Task: estimate the DFT (r2SCAN) result for Ga3Pt12Ti (P4/mmm, No. 123).
Answer: E_form -0.60 eV per atom

Task: estimate the r²SCAN+U result for Ca2CuO6Ru (P2_1/c, No. 14).
Answer: shortest Ru–O bond length 1.93 Å, shortest Cu–O bond length 1.99 Å and shortest Ca–O bond length 2.30 Å

Q: What does DFT (r2SCAN) give for Li2MgHg4Cd (R-3m)?
A: The principal EFG component V_zz at the Li site is 0.00 ×10²¹ V/m², the principal EFG component V_zz at the Mg site is -0.30 ×10²¹ V/m², the asymmetry parameter η of the Mg EFG tensor is 0.00, the magnitude of C_Q(Mg) is 1.44 MHz, the highest Mg NQR frequency is 0.433 MHz and the principal EFG component V_zz at the Cd site is 1.41 ×10²¹ V/m².

Q: What does DFT (r2SCAN) give for CeNa4O4 (C2/m, No. 12)?
A: The E_form is -2.22 eV per atom.

Q: What does DFT (r2SCAN) give for BeN3SrU (P2_1/m, No. 11)?
A: The shortest Be–N bond length is 1.67 Å, the shortest U–N bond length is 2.22 Å and the shortest Sr–N bond length is 2.70 Å.

Task: estimate the r²SCAN+rVV10 with HSE06 band edges result for Sb on Ga's site in Ga4SbAs3 (P-43m) (remark: further charges may be stable).
Answer: zero-phonon energy for electron capture at a centre of charge +2 0.51 eV, d_FC (electron capture, initial charge state +2) 0.23 eV, avg. phonon energy (e⁻ capture at q = +2) 19 meV, lower limit of the Huang-Rhys parameter for electron capture at q = +2 12.1, classical barrier height E_b for radiationless electron capture at defect charge +2 0.08 eV and E_em (radiative e⁻ capture, initial charge +2) 0.27 eV

Q: What does hybrid DFT (HSE06) give for GeO12P3Ta (R3c, No. 161)?
A: The theoretical VBM–CBM gap is 5.61 eV.

Q: What does DFT (r2SCAN) give for In2NP (Cm, No. 8)?
A: The E_form is -0.14 eV per atom.

Q: What does DFT (r2SCAN) give for CaGe2PtZn (I-4m2, No. 119)?
A: The crystallographic density D_x is 7.97 g/cm³.

Q: What does DFT (r2SCAN) give for the Al/amorphous Al2O3 interface (remark: a learned potential made the glass; this method failed a lab check: effective work function on HfO₂)?
A: The effective metal work function is 3.763 eV.

Task: estimate the hybrid DFT (HSE06) result for the selenium 3d5/2 core state in CuSc5Se8 (F-43m, No. 216).
Answer: core-level binding energy referenced to the VBM 52.36 eV

Q: What does DFT (r2SCAN) give for PPt6Y2 (0001) (R-3m, No. 166) (11.3 Å slab)?
A: The work function φ is 4.70 eV.